Calculated properties

With DFT (r2SCAN), we obtain for the Nd3TaN4 (221) surface in C2/c, No. 15 a molecular NH3 adsorption energy (DFT, r2SCAN) of -0.73 eV.
With DFT (r2SCAN), we obtain for the (110) surface of Fe2MnGe in Fm-3m a molecular NH3 adsorption energy (DFT, r2SCAN) of -0.92 eV.